DFT results

GFN1-xTB (tight binding) run on TaSi4C3Ge2 in No. 156 finished: unit-cell volume (Z = 1) = 145.5 Å³
DFT (LDA) run on TiNiAgAl in No. 216 finished: unit-cell volume (Z = 4) = 218.8 Å³, volume per atom = 13.67 Å³
SevenNet-0 (machine-learned potential) run on Sc3AlIn2N6 in No. 8 finished: unit-cell volume (Z = 2) = 277.9 Å³
DFT-r2SCAN run on ScBiSe3 in No. 11 finished: unit-cell volume (10 atoms) = 282.5 Å³
DFT-PBEsol run on BaPt3Cu2 in No. 191 finished: unit-cell volume = 105.6 Å³, number of formula units Z = 1
DFT-r2SCAN run on Zr2InN in P63/mmc finished: unit-cell volume (8 atoms) = 139.8 Å³, volume per atom = 17.47 Å³
r2SCAN+rVV10 run on CrB-type scandium monosilicide finished: unit-cell volume (8 atoms) = 143.8 Å³
MACE-MPA-0 (machine-learned potential) run on Sn2Si7Ge in No. 8 finished: unit-cell volume = 466.3 Å³, number of formula units Z = 2
PBE+U run on LiSrCrF6 in P-31c finished: unit-cell volume = 252.5 Å³, number of formula units Z = 2
PET-OMat-S (machine-learned potential) run on Ni4SiGe in No. 187 finished: unit-cell volume = 68.39 Å³, number of formula units Z = 1
DFT-r2SCAN run on Li2MgGeO4 in Pmn21 finished: unit-cell volume = 171.7 Å³, number of atoms in the cell = 16, volume per atom = 10.73 Å³
DFT-r2SCAN run on Ga5BN4P2 in No. 156 finished: unit-cell volume = 154.1 Å³, number of formula units Z = 1
rev-vdW-DF2 run on B2Br3I3 in No. 6 finished: unit-cell volume = 276.2 Å³, number of formula units Z = 1, volume per atom = 34.52 Å³
r2SCAN+rVV10 run on Tl2MnUSe4 in P2/m finished: unit-cell volume (8 atoms) = 218.5 Å³
MACE-MPA-0+D3(BJ) (machine-learned potential) run on MgZn3O4 in Amm2 finished: unit-cell volume = 201.6 Å³, number of atoms in the cell = 16
DFT-r2SCAN run on Ti4Ru3Cu3 in No. 10 finished: unit-cell volume = 138.9 Å³, number of atoms in the cell = 10
MACE-MPA-0 (machine-learned potential) run on La2NiZn in No. 160 (remark: doubtful: it relaxed to a cell whose proportions differ from the given one's by over 8%) finished: unit-cell volume (hexagonal axes) = 286.6 Å³, number of formula units Z = 3, volume per atom = 23.89 Å³
rev-vdW-DF2 run on W2VSe4Te2 in No. 156 finished: unit-cell volume = 203.3 Å³, number of atoms in the cell = 9
DFT-PBE run on rock-salt zirconium mononitride in No. 225 finished: unit-cell volume (Z = 4) = 96.95 Å³, volume per atom = 12.12 Å³
DFT-HSE06 run on BaCuSeF in No. 129 finished: unit-cell volume = 165.3 Å³, number of formula units Z = 2
DFT-PBE run on lanthanum scandate in No. 156 finished: unit-cell volume = 71.05 Å³, number of atoms in the cell = 5, volume per atom = 14.21 Å³
DFT-r2SCAN run on Ba5Ga4Se10 in C2 finished: unit-cell volume (Z = 2) = 1154 Å³
DFT-r2SCAN run on ZrTa4H5 in No. 66 finished: unit-cell volume (Z = 4) = 425.2 Å³, volume per atom = 10.63 Å³
rev-vdW-DF2 run on Ag2TeCl6 in No. 148 finished: unit-cell volume (hexagonal axes, 27 atoms) = 686.2 Å³
DFT-HSE06 run on potassium periodate in No. 88 finished: unit-cell volume (24 atoms) = 429.8 Å³, volume per atom = 17.91 Å³
DFT-PBE run on Ca4PNbS8 in No. 12 finished: unit-cell volume = 637.2 Å³, number of atoms in the cell = 28
DFT-r2SCAN run on Cd4Te3S in No. 38 (remark: doubtful: two programs disagree under PBEsol) finished: unit-cell volume = 547.6 Å³, number of formula units Z = 2
DFT (LDA) run on Nb2Ti2GeSi in No. 99 finished: unit-cell volume = 92.34 Å³, number of atoms in the cell = 6
HSEsol run on BaAg2GeTe4 in I222 finished: unit-cell volume = 504.0 Å³, number of formula units Z = 2
optB86b-vdW run on Pb7GaSn in No. 149 finished: unit-cell volume (Z = 1) = 263.4 Å³
DFT-r2SCAN run on SrAcPt2P2 in No. 4 finished: unit-cell volume = 268.4 Å³, number of atoms in the cell = 12
r2SCAN+rVV10 run on Li2BaI4 in No. 62 finished: unit-cell volume = 945.3 Å³, number of atoms in the cell = 28